| formula | symmetry | system | functional | remark | result |
|---|---|---|---|---|---|
| AgCl8K2Sn | P-1, no. 2 | - | r2SCAN+rVV10 | - | energy above the hull (EAH) 68 meV atom⁻¹; cohesion energy 3.00 eV/atom; density ρ 2.86 g/cm³; DFT+SOC formation energy -1.420 eV/atom |
| Al7N8Sc | Cm, no. 8 | Al vacancy, at (0.51, 0, 0.01), Wyckoff 2a | r2SCAN with HSE06 band edges | further charges may be stable | (2−/3−) thermodynamic transition level above the valence band edge 3.00 eV; (2−/3−) thermodynamic transition level below the conduction band edge 2.35 eV |
| HgIn2Se4 | I-4 | holes | r2SCAN with spin–orbit coupling | The undoped crystal's own electrons and holes change the coefficient by 10 μV/K or more up to 10¹⁸ per cm³ at 900 K, and the second set's often at heavier doping and lower temperature too. Those values hang on the gap, and on giving electrons and holes the same relaxation time. r2SCAN usually makes a gap too narrow. HSE06 gives these bands a gap of 1.33 eV | thermoelectric power at 600 K and a carrier density of 1e+18 cm⁻³ 611 uV/K; thermoelectric power at 600 K and a carrier density of 1e+19 cm⁻³ 416 uV/K; thermoelectric power at 600 K and a carrier density of 1e+20 cm⁻³ 240 uV/K; thermoelectric power at 600 K and a carrier density of 1e+21 cm⁻³ 105 uV/K |
| Y2ScAuO | P4/mmm | - | r2SCAN meta-GGA | - | absorption cross section per unit volume of a small sphere in water from 400 to 700 nm 23 μm²/μm³; absorption cross section per unit volume of a small sphere in water from 700 to 1350 nm 6.4 μm²/μm³ |